Calculated properties

We ran DFT-r2SCAN on Ba2YO3F in P4/nmm and found that its number of electrons in occupied 5p states per Ba atom is 5.9, its mean energy of the filled barium 5p states measured from the valence band edge is -10.95 eV, its number of electrons in occupied 4d states per Y atom is 1.4, its mean energy of the filled yttrium 4d states measured from the valence band edge is -1.70 eV, its number of electrons in occupied 2p states per O atom is 5.2 and its mean energy of the filled oxygen 2p states measured from the valence band edge is -0.96 eV.
We ran r2SCAN+rVV10 on PdSrBa in #12 and found that its number of electrons in occupied 5p states per Ba atom is 6.0, its centre of gravity of the occupied Ba 5p states with respect to the Fermi energy is -14.18 eV, its number of electrons in occupied 4d states per Pd atom is 9.7 and its centre of gravity of the occupied Pd 4d states with respect to the Fermi energy is -2.94 eV.
When Fe3PaB in #221 is calculated with DFT-r2SCAN, the number of electrons in occupied 6d states per Pa atom is 3.3, the centre of gravity of the occupied Pa 6d states with respect to the Fermi energy is -3.17 eV, the number of electrons in occupied 5f states per Pa atom is 1.7, the centre of gravity of the occupied Pa 5f states with respect to the Fermi energy is -1.59 eV, the number of electrons in occupied 3d states per Fe atom is 6.9 and the centre of gravity of the occupied Fe 3d states with respect to the Fermi energy is -2.09 eV.
When ZnPt5Ti6 in #12 is calculated with DFT-r2SCAN, the number of electrons in occupied 3d states per Ti atom is 2.9, the centre of gravity of the occupied Ti 3d states with respect to the Fermi energy is -2.00 eV, the number of electrons in occupied 5d states per Pt atom is 8.9, the centre of gravity of the occupied Pt 5d states with respect to the Fermi energy is -4.16 eV, the number of electrons in occupied 3d states per Zn atom is 9.9 and the centre of gravity of the occupied Zn 3d states with respect to the Fermi energy is -7.38 eV.
When AlCuBi2S5 in #36 is calculated with DFT-r2SCAN, the number of electrons in occupied 3p states per S atom is 4.7 and the mean energy of the filled sulfur 3p states measured from the valence band edge is -3.59 eV.
When BaCe2Se3 in P-3m1 is calculated with r2SCAN+rVV10, the number of electrons in occupied 5p states per Ba atom is 6.0, the centre of gravity of the occupied Ba 5p states with respect to the Fermi energy is -14.40 eV, the number of electrons in occupied 5d states per Ce atom is 2.0, the number of electrons in occupied 4f states per Ce atom is 1.3, the centre of gravity of the occupied Ce 4f states with respect to the Fermi energy is -0.65 eV and the number of electrons in occupied 4p states per Se atom is 4.8.
When Zr4GaC2As in P-6m2 is calculated with DFT-r2SCAN, the number of electrons in occupied 4d states per Zr atom is 2.9, the number of electrons in occupied 4s states per Ga atom is 1.3, the centre of gravity of the occupied Ga 4s states with respect to the Fermi energy is -5.70 eV, the number of electrons in occupied 4p states per Ga atom is 2.2, the centre of gravity of the occupied Ga 4p states with respect to the Fermi energy is -1.70 eV and the number of electrons in occupied 2p states per C atom is 3.3.
When IrRhBiO6 in #102 is calculated with DFT-r2SCAN, the number of electrons in occupied 5d states per Ir atom is 6.5, the centre of gravity of the occupied Ir 5d states with respect to the Fermi energy is -4.04 eV, the number of electrons in occupied 2p states per O atom is 4.9 and the centre of gravity of the occupied O 2p states with respect to the Fermi energy is -4.49 eV.